Q: What does r²SCAN+rVV10 give for CoGa2VTe6 (P21/m, #11)?
A: The volume is 28 Å³ per atom.

Task: estimate the r2SCAN result for Ti3Nb2Sn (Cmmm, #65).
Answer: states at the Fermi level per eV per atom of its element (Ti 3d) 1.12, states at the Fermi level per eV per atom of its element (Nb 4d) 1.08, states at the Fermi level per eV per atom of its element (Sn 5s) 0.015 and states at the Fermi level per eV per atom of its element (Sn 5p) 0.19